Calculated properties

Ga3Zn4 (Immm) / DFT-r2SCAN / density of states at the Fermi energy: 0.31 per eV per atom
AlIrPtSc (F-43m) / DFT-r2SCAN / density of states at the Fermi energy: 0.54 per eV per atom
CuGeSe3 (P21/m) / r2SCAN+rVV10 / density of states at the Fermi energy: 0.27 per eV per atom
In2RuSc6 (P-62m) / DFT-r2SCAN / density of states at the Fermi energy: 1.06 per eV per atom
CrMo4Nb (P4/mmm) / DFT-r2SCAN / density of states at the Fermi energy: 0.43 per eV per atom
Pd3Sc5 (P63/mcm) / DFT-r2SCAN / density of states at the Fermi energy: 0.86 per eV per atom
Ni2PtTi3 (P2/m) / DFT-r2SCAN / density of states at the Fermi energy: 0.81 per eV per atom
Ti2MnIr2CuGa2 (P-4m2) / DFT-r2SCAN / density of states at the Fermi energy: 0.29 per eV per atom
AgAuPt (P3m1) / DFT-r2SCAN / density of states at the Fermi energy: 0.37 per eV per atom
BiIn2Mg2 (P-1) / r2SCAN+rVV10 / density of states at the Fermi energy: 0.40 per eV per atom
CsRbPo4 (P4/mmm) / r2SCAN+rVV10 / density of states at the Fermi energy: 0.31 per eV per atom
Ni4Sc2Zr3 (P21/c) / DFT-r2SCAN / density of states at the Fermi energy: 0.81 per eV per atom